First-principles data

| crystal | theory | remark | harmonic phonon specific heat at 100 K [J g⁻¹ K⁻¹] | harmonic phonon specific heat at 150 K [J g⁻¹ K⁻¹] | harmonic phonon specific heat at 200 K [J g⁻¹ K⁻¹] | harmonic phonon specific heat at 250 K [J g⁻¹ K⁻¹] | harmonic phonon specific heat at 300 K [J g⁻¹ K⁻¹] | harmonic phonon specific heat at 400 K [J g⁻¹ K⁻¹] |
|---|---|---|---|---|---|---|---|---|
| amorphous Ni38Co30Fe20B12 | r2SCAN meta-GGA | a learned potential made the glass; some cells are partly ordered | 0.235 | 0.324 | 0.374 | 0.403 | 0.422 | 0.443 |
| a-C$_{0.91}$H$_{0.09}$ (2.276 g/cc) | r²SCAN+rVV10 | a learned potential made the glass | 0.131 | 0.280 | 0.448 | 0.621 | 0.789 | 1.09 |